{"formula": "monoclinic HfO2", "sg": "P21/c", "case": "interstitial S", "xc": "r²SCAN, against HSE06's band edges", "donor energy level below the bottom of the conduction band [eV]": 2.86, "acceptor ionisation energy (EA − EV) [eV]": 3.19, "deepest defect energy level (above the VBM or below the CBM, whichever is closer) [eV]": 2.82}
{"formula": "La4Zn2In", "sg": "#166", "xc": "r2SCAN meta-GGA", "magnetization M [Bohr magnetons per atom]": 0.00}